{"formula": "V2CuRuNi2Ga2", "sg": "C222, No. 21", "xc": "DFT (PBEsol)", "unit cell volume (Z = 2) [Å³]": 197.4}
{"formula": "TiCo3Al5", "sg": "Imm2", "xc": "DFT (PBEsol)", "volume of the conventional unit cell (Z = 2) [Å³]": 266.3}